Formula	Symmetry	Case	Functional	net μ_spin per cell [Bohr magnetons]	Highest spin moment of any atom [Bohr magnetons]
CaWO₄	No. 15	Co-on-W substitution, sublattice concentration 1/4	r²SCAN+rVV10	3	1.668